Au3Mn2 in I4/mmm, #139; r2SCAN meta-GGA; lead of parallel spins over the best other order: -90.3 meV per magnetic atom